Calculated properties

[DD-RSH-CAM] Al₄GeO₈ in C2/m, hydrogen interstitial: transition level above valence band (+1/-1) = 6.03 eV, transition level below conduction band (+1/-1) = 2.11 eV